[HSE06] Zr–Al–O glass (18.2 at.% Zr, 18.2 at.% Al and 63.6 at.% O), In atom occupying an Al site (In_{Al}) (remark: this method missed its lab check; a learned potential made the glass): trap level σ over sites (vertical transition -1 → 0, energies from E_v) = 0.35 eV, trap level σ over sites (vertical transition -2 → -1, energies from E_v) = 0.61 eV
[HSE06] silicon-nitrogen glass (42.9 at.% Si and 57.1 at.% N), Se atom occupying a Si site (Se_{Si}) (remark: this method missed its lab check in oxides; a learned potential made the glass; only 3 of 6 sites gave a value): trap level σ over sites (vertical transition 0 → -1, energies from E_v) = 0.58 eV
[HSE06] Hf–Si–O glass (16.7 at.% Hf, 16.7 at.% Si and 66.7 at.% O), H interstitial (H_{i}) (remark: this method missed its lab check; a learned potential made the glass; only 2 of 12 sites gave a value): trap level σ over sites (vertical transition 0 → -1, energies from E_v) = 0.68 eV
[HSE06] amorphous HfAl2O5, La on Hf's site (remark: this method missed its lab check; a learned potential made the glass): trap level σ over sites (vertical transition 0 → -1, energies from E_v) = 0.10 eV
[HSE06] amorphous Na2Si2O5, Fe on Si's site (remark: this method missed its lab check; a learned potential made the glass; HSE06 spreads holes too much in silica; often inside a band): trap level σ over sites (vertical transition -1 → -2, energies from E_v) = 0.42 eV
[HSE06] amorphous MgAl2O4, W on Al's site (remark: this method missed its lab check; a learned potential made the glass; often inside a band): trap level σ over sites (vertical transition +1 → 0, energies from E_v) = 0.21 eV
[HSE06] Hf–Si–N–O glass (18.2 at.% Hf, 18.2 at.% Si, 18.2 at.% N and 45.5 at.% O), Cu interstitial (Cu_{i}) (remark: this method missed its lab check in oxides; a learned potential made the glass; only 3 of 6 sites gave a value): trap level σ over sites (vertical transition +1 → +2, energies from E_v) = 0.54 eV
[HSE06] Ta–O glass (28.6 at.% Ta and 71.4 at.% O), O vacancy defect (Vac_{O}) (remark: this method missed its lab check; a learned potential made the glass; only 2 of 12 sites gave a value): trap level σ over sites (vertical transition +2 → +1, energies from E_v) = 0.03 eV, trap level σ over sites (vertical transition -1 → -2, energies from E_v) = 0.16 eV
[HSE06] Hf–O glass (33.3 at.% Hf and 66.7 at.% O), Ru atom occupying a Hf site (Ru_{Hf}) (remark: this method missed its lab check; a learned potential made the glass): trap level σ over sites (vertical transition +1 → 0, energies from E_v) = 0.24 eV, trap level σ over sites (vertical transition 0 → +1, energies from E_v) = 0.19 eV, trap level σ over sites (vertical transition 0 → -1, energies from E_v) = 0.17 eV, trap level σ over sites (vertical transition -1 → 0, energies from E_v) = 0.25 eV, trap level σ over sites (vertical transition -1 → -2, energies from E_v) = 0.18 eV
[HSE06] Nb–O glass (28.6 at.% Nb and 71.4 at.% O), B interstitial (B_{i}) (remark: this method missed its lab check; a learned potential made the glass; only 3 of 6 sites gave a value): trap level σ over sites (vertical transition +2 → +3, energies from E_v) = 0.10 eV
[HSE06] La–Al–O glass (20 at.% La, 20 at.% Al and 60 at.% O), O vacancy defect (Vac_{O}) (remark: this method missed its lab check; a learned potential made the glass; only 2 of 6 sites gave a value): trap level σ over sites (vertical transition 0 → -1, energies from E_v) = 0.05 eV
[HSE06] amorphous ZrO2, interstitial Ti (remark: this method missed its lab check; a learned potential made the glass; only 3 of 6 sites gave a value): trap level σ over sites (vertical transition +3 → +2, energies from E_v) = 0.13 eV
[HSE06] Al–N–O glass (42.9 at.% Al, 14.3 at.% N and 42.9 at.% O), Si atom occupying an Al site (Si_{Al}) (remark: this method missed its lab check in oxides; a learned potential made the glass): trap level σ over sites (vertical transition 0 → +1, energies from E_v) = 0.48 eV, trap level σ over sites (vertical transition -1 → 0, energies from E_v) = 0.68 eV
[HSE06] Sr–Ti–O glass (20 at.% Sr, 20 at.% Ti and 60 at.% O), In atom occupying a Sr site (In_{Sr}) (remark: this method missed its lab check; a learned potential made the glass): trap level σ over sites (vertical transition 0 → +1, energies from E_v) = 0.35 eV, trap level σ over sites (vertical transition 0 → -1, energies from E_v) = 0.30 eV, trap level σ over sites (vertical transition -1 → 0, energies from E_v) = 0.42 eV
[HSE06] Si–O glass (33.3 at.% Si and 66.7 at.% O), Ag interstitial (Ag_{i}) (remark: this method missed its lab check; a learned potential made the glass; HSE06 spreads holes too much in silica): trap level σ over sites (vertical transition +2 → +1, energies from E_v) = 0.19 eV, trap level σ over sites (vertical transition +1 → 0, energies from E_v) = 0.22 eV, trap level σ over sites (vertical transition 0 → +1, energies from E_v) = 0.47 eV, trap level σ over sites (vertical transition 0 → -1, energies from E_v) = 0.14 eV, trap level σ over sites (vertical transition -1 → 0, energies from E_v) = 0.77 eV
[HSE06] Si–N–O glass (40 at.% Si, 40 at.% N and 20 at.% O), antisite Si on the N site (Si_{N}) (remark: this method missed its lab check in oxides; a learned potential made the glass): trap level σ over sites (vertical transition +2 → +1, energies from E_v) = 0.56 eV, trap level σ over sites (vertical transition +1 → 0, energies from E_v) = 0.88 eV, trap level σ over sites (vertical transition 0 → +1, energies from E_v) = 0.46 eV, trap level σ over sites (vertical transition 0 → -1, energies from E_v) = 0.75 eV, trap level σ over sites (vertical transition -1 → 0, energies from E_v) = 0.33 eV